Simulation summary

* BiSc₂Te [P6₃/mmc]: r2SCAN, at 300 K with vibrations volume at 300 K with vibrations by r2SCAN 26.76 Å³ per atom